{"formula": "wurtzite BeS", "xc": "SevenNet-l3i5 (machine-learned potential)", "highest zone-centre vibration of the computed cell [cm⁻¹]": 580.9}
{"formula": "GaGdO3", "sg": "C2/m", "xc": "DFT-PBEsol", "highest zone-centre vibration of the computed cell [cm⁻¹]": 690.2, "largest spin moment on one atom [μB]": 6.829}
{"formula": "Mg2SeS", "sg": "P3m1", "case": "1 + 1 superlattice", "xc": "DFT (r2SCAN)", "highest zone-centre vibration of the computed cell [cm⁻¹]": 336.3}
{"formula": "hexagonal ZnS", "xc": "DFT (r2SCAN)", "highest zone-centre vibration of the computed cell [cm⁻¹]": 340.3}
{"formula": "ZnCdAl4O8", "sg": "C2/m", "xc": "DFT-PBEsol", "highest zone-centre vibration of the computed cell [cm⁻¹]": 722.1}
{"formula": "AuCuAg2Sb2", "sg": "P-4m2", "xc": "PET-MAD-S 1.6 (machine-learned potential)", "highest zone-centre vibration of the computed cell [cm⁻¹]": 163.1, "energy of mixing from AgCuSb and AgAuSb in the P4/nmm structure [meV/atom]": 21.00}
{"formula": "CdZnSe2", "sg": "Cmmm", "xc": "DFT-PBEsol", "highest zone-centre vibration of the computed cell [cm⁻¹]": 222.0, "energy of mixing from CdSe and ZnSe in the P42/mnm structure [meV/atom]": 8.568}
{"formula": "Al4TeS5", "sg": "P1", "xc": "DFT (r2SCAN)", "highest zone-centre vibration of the computed cell [cm⁻¹]": 493.6, "energy of mixing from Al2Te3 and Al2S3 in the Cc structure [meV/atom]": 30.60}
{"formula": "HgTi2IBr3", "sg": "Cm", "xc": "DFT-PBEsol", "highest zone-centre vibration of the computed cell [cm⁻¹]": 319.4, "energy of mixing from Ti2HgBr4 and Ti2HgI4 in the C2/m structure [meV/atom]": 8.251}
{"formula": "Ga4Te5Se", "sg": "P1", "xc": "hybrid DFT (HSE06)", "highest zone-centre vibration of the computed cell [cm⁻¹]": 264.6, "energy of mixing from Ga2Se3 and Ga2Te3 in the Cc structure [meV/atom]": 2.339}
{"formula": "Sr3Ba3AsP2Br3", "sg": "Cm", "xc": "DFT (r2SCAN)", "highest zone-centre vibration of the computed cell [cm⁻¹]": 229.8, "energy of mixing from BaSrPBr and BaSrAsBr in the R3m structure [meV/atom]": 0.534}
{"formula": "Si2SnGe", "sg": "Cc", "xc": "DFT-PBEsol", "highest zone-centre vibration of the computed cell [cm⁻¹]": 479.5, "energy of mixing from SiGe and SiSn in the C2/c structure [meV/atom]": 8.460}
{"formula": "BaAg3Pb", "sg": "Fmm2", "xc": "SevenNet-0 (machine-learned potential)", "remark": "doubtful: it relaxed to a cell whose proportions differ from the given one's by over 8%", "highest zone-centre vibration of the computed cell [cm⁻¹]": 138.4}
{"formula": "Sn2Sb2Te2Se3", "sg": "Cm", "xc": "MACE-MPA-0 (machine-learned potential)", "highest zone-centre vibration of the computed cell [cm⁻¹]": 168.1}
{"formula": "rock-salt CaO", "sg": "Fm-3m", "xc": "DFT-PBEsol", "highest zone-centre vibration of the computed cell [cm⁻¹]": 386.1}
{"formula": "ZnAgCsSe2", "sg": "I-4m2", "xc": "DFT (r2SCAN)", "highest zone-centre vibration of the computed cell [cm⁻¹]": 176.8}
{"formula": "InNaSe2", "sg": "I-42d", "xc": "r2SCAN+D3(BJ)-ATM", "highest zone-centre vibration of the computed cell [cm⁻¹]": 223.2}
{"formula": "Pb4CdTe3Se2", "sg": "C2/m", "xc": "DFT-PBEsol", "highest zone-centre vibration of the computed cell [cm⁻¹]": 130.4}
{"formula": "PtCoCa2N2", "sg": "Pmmm", "xc": "MACE-MPA-0 (machine-learned potential)", "highest zone-centre vibration of the computed cell [cm⁻¹]": 863.7}
{"formula": "TiAlCu3", "sg": "R-3m", "case": "R-3m order with 57% unlike pairs", "xc": "EAM (force field)", "highest zone-centre vibration of the computed cell [cm⁻¹]": 292.6}